r²SCAN+rVV10 run on TaSe2 (space group R-3m, no. 166) finished: absorption of a small sphere in water (400 to 700 nm) = 24 μm²/μm³, absorption of a small sphere in water (700 to 1350 nm) = 5.8 μm²/μm³
r²SCAN run on Ag3Au3In (space group P63/m, no. 176) finished: absorption of a small sphere in water (400 to 700 nm) = 29 μm²/μm³, absorption of a small sphere in water (700 to 1350 nm) = 1.5 μm²/μm³